We ran r2SCAN+SOC on mercuric telluride in F-43m and found that its unit cell volume is 283.2 Å³, its number of formula units Z is 4 and its volume per atom is 35.40 Å³. We ran r2SCAN on HfYGe2N5 in Pmc21 and found that its volume of the conventional unit cell is 232.4 Å³, its number of atoms in the cell is 18 and its volume per atom is 12.91 Å³.